r2SCAN + spin-orbit coupling predicts that orthorhombic Sb1 Sc1 V1 in Pnma, orthorhombic has a V orbital moment for magnetization along the b axis of -0.023 μ_B.
r2SCAN + spin-orbit coupling gives hexagonal Fe3 Mg1 P4 Ru3 in P-6m2, hexagonal a Fe orbital magnetic moment (spin quantization axis along c) of 0.050 μ_B.